First-principles data

Dy5BS4 [I4/m]
functional: the free ion's multiplets
effective magnetic moment of the free f ion at 300 K: 10.6 μB